Simulation summary

r²SCAN+rVV10 gives K₂AgBi (space group Cmcm, orthorhombic) a net magnetization of 0.00 μB per atom. r²SCAN gives BaTiF₅ (space group Imma, orthorhombic) a net magnetization of 0.00 μB per atom. r²SCAN+rVV10 gives GdOCl (gadolinium oxychloride) (space group R-3m, rhombohedral) a net magnetization of 0.00 μB per atom. r²SCAN gives PbSiF6 (space group R-3m) a net magnetization of 0.00 μB per atom. r²SCAN gives Y₂Ni₂Sn (space group Immm, orthorhombic) a net magnetization of 0.00 μB per atom. GGA-PBE gives ScCuSn (space group P6₃mc, hexagonal) a net magnetization of 0.00 μB per atom. r²SCAN+D4 predicts that GeOS (space group Pmc2₁, orthorhombic) has a net magnetization of 0.00 μB per atom. HSE predicts that Ba2FeO3 (space group P21/c) has a net magnetization of 0.00 μB per atom. r²SCAN predicts that TlWSe₂Cl (space group Pca2₁, orthorhombic) has a net magnetization of 0.00 μB per atom. r²SCAN gives InAlN2 (space group Pmc21) a net magnetization of 0.00 μB per atom. r²SCAN gives UPdSb (space group P63mc) (remark: the magnetic order is undecided) a net magnetization of 1.00 μB per atom. r²SCAN predicts that KInS₂ (space group R-3m, rhombohedral) has a net magnetization of 0.00 μB per atom. r²SCAN+U gives Li2FeO3 (space group Immm) a net magnetization of 0.00 μB per atom. r²SCAN+rVV10 predicts that Zn₃SbBr₃ (space group Pmm2, orthorhombic) has a net magnetization of 0.00 μB per atom. rev-vdW-DF2 gives TlSbO₃ (space group R-3, rhombohedral) a net magnetization of 0.00 μB per atom. r²SCAN predicts that OsTeS (space group Pmn2₁, orthorhombic) has a net magnetization of 0.00 μB per atom. r²SCAN predicts that LiRuO₃ (space group R-3, rhombohedral) has a net magnetization of 0.00 μB per atom. r²SCAN+U gives Mn3Ti3O8 (space group P43212) (remark: the magnetic order is undecided) a net magnetization of 0.21 μB per atom. vdW-DF3-opt2 predicts that RaBiO₂Br (space group C2/m, monoclinic) has a net magnetization of 0.00 μB per atom. r²SCAN+rVV10 gives LiCaC₂N (space group Cm, monoclinic) a net magnetization of 0.00 μB per atom. HSE gives Li₄ZnP₂ (space group R3m, rhombohedral) a net magnetization of 0.00 μB per atom. DFT-LDA predicts that Cu₆Ga₄S₉ (space group Cm, monoclinic) has a net magnetization of 0.00 μB per atom. r²SCAN gives NaBeF₃ (sodium trifluoroberyllate) (space group P2₁, monoclinic) a net magnetization of 0.00 μB per atom. r²SCAN gives Be₂PH₂Cl₃ (space group C2, monoclinic) a net magnetization of 0.00 μB per atom.